Simulation summary

tetragonal CsV4Se8O24Cl (I4, No. 79); r²SCAN+U; ρ_calc 3.89 g/cm³